Calculated properties

[PBEsol+DMFT] N5V4 in I4/m: Sommerfeld coefficient γ = 12.123 mJ/(mol K²)
[PBEsol+DMFT] Co3Ga2Ge in Cmmm: Sommerfeld coefficient γ = 33.096 mJ/(mol K²)
[PBEsol+DMFT] Co4Cu5 in I4/mmm: Sommerfeld coefficient γ = 173.07 mJ/(mol K²)
[PBEsol+DMFT] Al4Co10NiPt in Imm2, -4.5% strain applied along the [100] axis: Sommerfeld coefficient γ = 142.90 mJ/(mol K²)
[PBEsol+DMFT] CuV3 in Cmmm, pressure: 10 GPa: Sommerfeld coefficient γ = 10.428 mJ/(mol K²)
[PBEsol+DMFT] Cr2CuN in Pmmn: Sommerfeld coefficient γ = 14.072 mJ/(mol K²)
[PBEsol+DMFT] NbSiTa in Fmmm: Sommerfeld coefficient γ = 3.870 mJ/(mol K²)
[PBEsol+DMFT] CCaFe in P4/nmm: Sommerfeld coefficient γ = 4.257 mJ/(mol K²)
[PBEsol+DMFT] InPtRu2 in I4/mmm: Sommerfeld coefficient γ = 11.148 mJ/(mol K²)
[PBEsol+DMFT] RhSnSr in P4/nmm: Sommerfeld coefficient γ = 8.211 mJ/(mol K²)
[PBEsol+DMFT] Sr2TiNbO6 in Fm-3m: Sommerfeld coefficient γ = 8.19 mJ/(mol K²)
[PBEsol+DMFT] PdPtTa2 in Cmmm: Sommerfeld coefficient γ = 6.568 mJ/(mol K²)
[PBEsol+DMFT] Co8Ti in I4/mmm: Sommerfeld coefficient γ = 117.18 mJ/(mol K²)
[PBEsol+DMFT] AlCuPtRh in Pmmm: Sommerfeld coefficient γ = 4.004 mJ/(mol K²)
[PBEsol+DMFT] C5Ca4FeNi2 in C2/m, -3% (001) biaxial strain (remark: not the ground state): Sommerfeld coefficient γ = 28.61 mJ/(mol K²)
[PBEsol+DMFT] Ga2O7V2 in C2/m: Sommerfeld coefficient γ = 42.59 mJ/(mol K²)